Simulation summary

When GdBiI6 in C2 is calculated with r2SCAN+rVV10, the net spin moment is 0.88 μ_B/atom.

We ran r2SCAN+rVV10 on C16H12I2MnN8 in C2/c and found that its hydrogen 1s occupation number per atom is 0.6, its normalized first moment of the occupied H 1s projected density of states about the VBM is -6.87 eV, its iodine 5p occupation number per atom is 5.7 and its normalized first moment of the occupied I 5p projected density of states about the VBM is -1.36 eV.

We ran DFT (r2SCAN) on PtV2 in No. 69 and found that its absorptive part of the interband relative permittivity at 3 eV is 28 and its absorptive part of the interband relative permittivity at 5 eV is 7.5.

When Pd(111) on ZnTiO3(10−14) (ilmenite structure) is calculated with r2SCAN+rVV10, the interfacial separation is 1.47 Å.

We ran DFT (r2SCAN) on GaMgGe in No. 166 and found that its nearest-neighbour Ga–Ge distance is 2.54 Å and its nearest-neighbour Mg–Ge distance is 2.73 Å.

We ran r2SCAN+rVV10 and r2SCAN on CdSr2As2 in No. 36 and found that its mean LO phonon frequency ωLO is 23 meV.

We ran DFT (r2SCAN) on SnAl2Sr3Si in No. 44 and found that its ħω_p is 2.30 eV, its rms Fermi velocity ⟨v_F²⟩^(1/2) is 4.60 ×10⁵ m/s, its ρ·λ is 44.9 ×10⁻¹⁶ Ω m², its lowest plasma frequency ωp is 0.82 eV, its largest principal value of ωp is 2.92 eV and its resistivity–mean free path product along the best axis is 26.3 ×10⁻¹⁶ Ω m².

We ran r2SCAN+U on orthoferrite YbFeO3 in Pnma and found that its mean atoms-in-molecules (AIM) charge on Yb is 2.16 e, its mean atoms-in-molecules (AIM) charge on Fe is 1.89 e and its mean atoms-in-molecules (AIM) charge on O is -1.35 e.

When Rb4BiNp3S8 in R-3m is calculated with r2SCAN+rVV10, the calculated band gap in the presence of spin-orbit coupling is 0.27 eV.

We ran r2SCAN+rVV10 on ordered Rb2Te0.5Se0.5 in No. 123 and found that its conduction-band effective mass is 0.33 mₑ.

When Ba4AgAu2Bi in R3m (R3m order with 50% unlike pairs) is calculated with PET-OMat-S (machine-learned potential), the volume is 35.6 Å^3/atom.

When Ti2NbAs2 in P4/mbm is calculated with DFT (r2SCAN), the formation enthalpy is -0.83 eV per atom.